DFT results

At the r2SCAN, harmonic, at constant volume level, TiGeO4 (Cmmm) shows a harmonic heat capacity at 298 K by r2SCAN of 106.2 J/(mol K).
At the DFT-r2SCAN level, Ti4InGaC2 (P-6m2) shows a distance to the convex hull of 4 meV/atom, a cohesive energy of the solid of 5.72 eV atom⁻¹, a D(EF) of 0.30 per eV per atom, a band value of the electronic specific heat coefficient of 5.68 mJ/(mol K²) and a mass density of 5.80 g/cm^3.
At the DFT-r2SCAN level, HfZrNiRh (F-43m) shows a distance to the convex hull of 123 meV/atom, a cohesive energy of the solid of 6.12 eV atom⁻¹, a D(EF) of 0.86 per eV per atom, a band value of the electronic specific heat coefficient of 8.16 mJ/(mol K²), a mass density of 10.64 g/cm^3 and an E_form (SOC) of -0.584 eV atom⁻¹.
According to PET-OMAD-S (machine-learned potential), B2PSb (R3m) has an entropy at 298.15 K of 64.44 J/(mol K).
At the PBEsol+DMFT level, WMo2TaO8 (P2/m) ([100], [001] shear strain component = +3.38%) shows a Sommerfeld coefficient of 19.82 mJ/(mol K²).
According to DFT-r2SCAN, V3Mo4 (R-3) has a distance to the convex hull of 6 meV/atom, a cohesive energy of the solid of 5.35 eV atom⁻¹, a D(EF) of 0.56 per eV per atom, a band value of the electronic specific heat coefficient of 9.31 mJ/(mol K²) and a mass density of 8.78 g/cm^3.
At the r2SCAN+rVV10 level, amorphous Al0.5Nb0.5O2 (remark: a learned potential made the glass) shows a vibrational contribution to the entropy at 300 K of 2.01 k_B per atom and a zero-point energy per atom of 80.6 meV/atom.
According to PBEsol+DMFT, Ni2SnSb (P-6m2) ((11-20)-plane biaxial strain: +2.25%) has a Sommerfeld coefficient of 6.412 mJ/(mol K²).
At the DFT-r2SCAN level, YPd4Si2 (P4_2/mnm) shows a distance to the convex hull of 32 meV/atom, a cohesive energy of the solid of 5.13 eV atom⁻¹, a D(EF) of 0.45 per eV per atom, a band value of the electronic specific heat coefficient of 7.35 mJ/(mol K²) and a mass density of 8.33 g/cm^3.
At the PBEsol+DMFT level, CoPdNi3(11-20) (R3m) (5.1 Å slab) shows a Sommerfeld coefficient of 145.20 mJ/(mol K²).
According to DFT-r2SCAN, Sr2Au4GeSi3 (P-4m2) has a distance to the convex hull of 36 meV/atom, a cohesive energy of the solid of 4.02 eV atom⁻¹, a D(EF) of 0.35 per eV per atom, a band value of the electronic specific heat coefficient of 8.3 mJ/(mol K²), a mass density of 9.13 g/cm^3 and an E_form (SOC) of -0.526 eV atom⁻¹.
According to PBEsol+DMFT, Ni5Co2SiGe3 (P3m1) ([1-100], [11-20] shear strain component = +1.8%) has a Sommerfeld coefficient of 18.14 mJ/(mol K²).
At the a learned potential, harmonic, on a structure that the potential relaxed and DFT didn't level, Nb4Al4Si4C11 (R-3m) shows a MLIP ratio of the top to the bottom of the first phonon gap (1 if gapless) of 1, a MLIP zero-point energy E_ZPE of 91.6 meV/atom and a harmonic lattice entropy at 298 K from ML force field phonons of 288 J/(mol K).
At the DFT-r2SCAN level, BaZr3O4F6 (Fm-3m) shows a molar heat capacity at constant volume at 50 K of 35 J/(mol K), a molar heat capacity at constant volume at 100 K of 115 J/(mol K), a molar heat capacity at constant volume at 200 K of 230 J/(mol K), a molar heat capacity at constant volume at 298 K of 281 J/(mol K), a molar heat capacity at constant volume at 600 K of 329 J/(mol K) and a molar heat capacity at constant volume at 1000 K of 342 J/(mol K).
According to r2SCAN+rVV10, Rb3I2Cl (P-3m1) has a molar heat capacity at constant volume at 50 K of 104.4 J/(mol K), a molar heat capacity at constant volume at 100 K of 135.6 J/(mol K), a molar heat capacity at constant volume at 200 K of 145.8 J/(mol K), a molar heat capacity at constant volume at 298 K of 148.2 J/(mol K), a molar heat capacity at constant volume at 600 K of 149.4 J/(mol K) and a molar heat capacity at constant volume at 1000 K of 149.4 J/(mol K).
According to DFT-r2SCAN, orthorhombic iron tetraboride (FeB4) has a mean linear thermal expansivity at 300 K of 5.647 ppm/°C, an overall Grueneisen parameter (T = 300 K) of 1.375, a Cp (300 K) of 73.90 J/(mol K) and an entropy at 298.15 K of 47.140 J/(mol K).
According to DFT-r2SCAN, Sc2CoNi (P4/mmm) has a distance to the convex hull of 0.0 meV/atom, a cohesive energy of the solid of 4.76 eV atom⁻¹, a D(EF) of 0.43 per eV per atom, a band value of the electronic specific heat coefficient of 4.08 mJ/(mol K²) and a mass density of 5.53 g/cm^3.
At the DFT-r2SCAN level, HfZrPt4Zn2 (P4/mmm) shows a distance to the convex hull of 25 meV/atom, a cohesive energy of the solid of 5.67 eV atom⁻¹, a D(EF) of 0.12 per eV per atom, a band value of the electronic specific heat coefficient of 2.32 mJ/(mol K²), a mass density of 15.3 g/cm^3 and an E_form (SOC) of -0.943 eV atom⁻¹.
According to PBEsol+DMFT at 600 K with a fixed double counting, Ni15S32 (R-3) (double counting: fixed, kelvin: 600) has a proportion of states on the magnetic ions at the poorer edge of the DMFT band gap, defined as 0 if the gap is absent or set by a broad band of 0.00 % and an electronic heat capacity coefficient by DMFT of 146 mJ/(mol K²).
At the r2SCAN+rVV10 level, InSb2Te4 (Cmcm) shows a distance to the convex hull of 103 meV/atom, a cohesive energy of the solid of 2.73 eV atom⁻¹, a D(EF) of 0.38 per eV per atom, a band value of the electronic specific heat coefficient of 6.30 mJ/(mol K²), a mass density of 6.44 g/cm^3 and an E_form (SOC) of -0.119 eV atom⁻¹.
According to PBEsol+DMFT, B19 TiPt (Pmma) (+1.5% uniaxial strain along [001]) has a Sommerfeld coefficient of 5.640 mJ/(mol K²).
At the PET-OMat, harmonic, on a structure that the potential relaxed and DFT didn't level, LaCo2As3 (Pbcm) shows a MLIP ratio of the top to the bottom of the first phonon gap (1 if gapless) of 1, a MLIP zero-point energy E_ZPE of 29.6 meV/atom and a harmonic lattice entropy at 298 K from ML force field phonons of 205.8 J/(mol K).
According to r2SCAN+rVV10, C10H8CdN6S2 (Cmce) has a molar heat capacity at constant volume at 50 K of 92 J/(mol K), a molar heat capacity at constant volume at 100 K of 165 J/(mol K), a molar heat capacity at constant volume at 200 K of 238 J/(mol K), a molar heat capacity at constant volume at 298 K of 302 J/(mol K), a molar heat capacity at constant volume at 600 K of 454 J/(mol K) and a molar heat capacity at constant volume at 1000 K of 548 J/(mol K).
At the PBEsol+DMFT level, MoV2S6 (R-3) shows a Sommerfeld coefficient of 20.124 mJ/(mol K²).
According to DFT-r2SCAN, Nb6PdGa (Pm-3) has a distance to the convex hull of 43 meV/atom, a cohesive energy of the solid of 5.89 eV atom⁻¹, a D(EF) of 1.20 per eV per atom, a band value of the electronic specific heat coefficient of 22.64 mJ/(mol K²) and a mass density of 8.82 g/cm^3.
According to DFT-r2SCAN, Ca2LaNi6Pt3 (R-3m) has a distance to the convex hull of 92 meV/atom, a cohesive energy of the solid of 4.89 eV atom⁻¹, a D(EF) of 0.55 per eV per atom, a band value of the electronic specific heat coefficient of 15.7 mJ/(mol K²), a mass density of 9.95 g/cm^3 and an E_form (SOC) of -0.454 eV atom⁻¹.
According to DFT-r2SCAN, MgAgAu6 (P-6m2) has a distance to the convex hull of 12 meV/atom, a cohesive energy of the solid of 3.36 eV atom⁻¹, a D(EF) of 0.32 per eV per atom, a band value of the electronic specific heat coefficient of 6.00 mJ/(mol K²), a mass density of 15.68 g/cm^3 and an E_form (SOC) of -0.225 eV atom⁻¹.
At the r2SCAN, harmonic, at constant volume level, Sc3Ti2N4 (C2/m) shows a harmonic heat capacity at 298 K by r2SCAN of 169.2 J/(mol K).
At the PBEsol+DMFT level, Y2Ir3Rh (R-3m) shows a Sommerfeld coefficient of 6.930 mJ/(mol K²).
At the DFT-r2SCAN level, Sr5Rh14B10 (Fmmm) shows a distance to the convex hull of 0.0 meV/atom, a cohesive energy of the solid of 5.70 eV atom⁻¹, a D(EF) of 0.18 per eV per atom, a band value of the electronic specific heat coefficient of 12.2 mJ/(mol K²) and a mass density of 8.27 g/cm^3.
According to a learned potential, quasi-harmonic to first order, at constant pressure, without any electrons' part, on a structure that the potential relaxed and DFT didn't, La4Mo6O19 (I23) has a heat capacity at constant pressure at 300 K by a learned potential of 568 J/(mol K).
At the r2SCAN+rVV10 level, Ba4TeS3 (Cmmm) shows a vibrational entropy at 50 K of 53.6 J/(mol K), a vibrational entropy at 100 K of 140.8 J/(mol K), a vibrational entropy at 200 K of 261.6 J/(mol K), a vibrational entropy at 298 K of 337.6 J/(mol K), a vibrational entropy at 600 K of 475.2 J/(mol K) and a vibrational entropy at 1000 K of 576.0 J/(mol K).